We ran DFT-r2SCAN on RbAlSe2O8 (space group P-3m1) (at 8 GPa) and found that its change in volume is -15.71 %.

When GaAlP2 (space group R3m) (at 4.5 GPa) is calculated with DFT-r2SCAN, the change in volume is -4.458 %.

When BaCo2Ge (space group P63/mmc) (at 1.5 GPa) is calculated with DFT-PBEsol, the change in volume is -3.594 %.